Crystal  Space group  Case  Functional  Remark  Result
Cu₂HgGeTe₂Se₂  C2  hole carriers  r2SCAN with spin–orbit coupling  The undoped crystal's own electrons and holes change the coefficient by 10 μV/K or more up to 10¹⁹ per cm³ at 300 K, up to 10²⁰ at 600 K and up to 10²⁰ at 900 K, and the second set's often at heavier doping and lower temperature too. Those values, of which some even have their sign reversed, hang on the overlap, and on giving electrons and holes the same relaxation time. r2SCAN can close a real gap. HSE06 gives these bands a gap of 0.34 eV  600 K Seebeck coefficient when doped to 1e+18 carriers per cubic centimeter -64 uV/K; 600 K Seebeck coefficient when doped to 1e+19 carriers per cubic centimeter -39 uV/K; 600 K Seebeck coefficient when doped to 1e+20 carriers per cubic centimeter 124 uV/K; 600 K Seebeck coefficient when doped to 1e+21 carriers per cubic centimeter 90 uV/K
BaCoCm₂O₅  Immm  -  r2SCAN+U  -  net magnetisation 0.00 μB per formula unit
copper zinc germanide (Cu₆Zn₂Ge)  P1̄  -  DFT (r2SCAN)  -  abs. cross section per particle volume (small sphere in water, 400–700 nm) 18 μm²/μm³; abs. cross section per particle volume (small sphere in water, 700–1350 nm) 2.1 μm²/μm³
AuGeP  C2  -  DFT (r2SCAN)  signs depend on the cell's orientation  Pockels tensor component r32 2.70 pm/V; Pockels tensor component r43 2.54 pm/V; Pockels tensor component r12 -2.01 pm/V; Pockels tensor component r22 -1.13 pm/V; Pockels tensor component r61 -0.96 pm/V; Pockels tensor component r63 0.54 pm/V
calcium manganese oxide (CaMnO₂)  P2₁/m  -  r2SCAN+U  -  energy offset ΔE to the next same-spin valence band 0.01 eV
FeGa(BO₃)₂  R3̄  -  r2SCAN+U  -  per-atom electron population of the occupied Fe(3d) states 5.6; occupied Fe 3d band center relative to the valence band maximum -5.91 eV; per-atom electron population of the occupied Ga(4s) states 0.5; occupied Ga 4s band center relative to the valence band maximum -6.75 eV; per-atom electron population of the occupied Ga(4p) states 0.8; occupied Ga 4p band center relative to the valence band maximum -4.71 eV
C12H11Cl2HgNOS  P-1  -  r2SCAN with spin–orbit coupling  -  valence-band spin splitting 0.00 meV; spin-splitting coefficient αVB 0.00 eV Å; conduction-band spin splitting 0.00 meV; conduction-band spin-splitting coefficient α 0.00 eV Å
Ta2WRh  Fm-3m  -  MS2  -  cell volume per atom 16.0 Å3/atom
KLaGa2I6  R3  -  r2SCAN+rVV10  -  ΔE_hull 117 meV per atom; cohesive energy (E_coh) 3.10 eV/atom; volumetric mass density 4.15 g/cm³; E_form (SOC) -1.096 eV/atom
Ca2RuZn6  P-3m1  -  DFT (r2SCAN)  -  bulk elastic modulus 70 GPa
TiCoSi  P4/nmm  neutral Ti vacancy, 24-atom cell  DFT (r2SCAN)  doubtful: the average over energy may be far from the value at the Fermi level itself, and can even change the other way  density of states within about 0.4 eV of the Fermi energy 0.663 states/eV per atom
YZnGe  P63/mmc  -  DFT (r2SCAN)  -  abs(CQ) for Ge 12.6 MHz; highest nuclear quadrupole resonance frequency of germanium 2.10 MHz